Calculated properties

When Ni6SiZn5 (Immm, No. 71) is calculated with r²SCAN, the electrons per atom (filled shells, Ni 3d) is 9.0, the band centre from the Fermi level (filled shells, Ni 3d) is -2.10 eV, the electrons per atom (filled shells, Zn 3d) is 10, the band centre from the Fermi level (filled shells, Zn 3d) is -7.64 eV, the electrons per atom (filled shells, Si 3p) is 3.4 and the band centre from the Fermi level (filled shells, Si 3p) is -5.01 eV.
When Au3AlSbP (P21/m) is calculated with GGA-PBEsol, the energy of formation is -0.09 eV per atom.
When Sr2NBr (R-3m) is calculated with r²SCAN, the electronic permittivity is 4.54, the ionic permittivity is 9.03, the refractive index is 2.13, the birefringence is 0.051, the reflectance below the gap is 0.130 and the electronic polarisability is 12.7 Å³ per formula unit.
When A15 Ta3Au (Pm-3n) is calculated with r²SCAN, the bulk modulus is 217 GPa.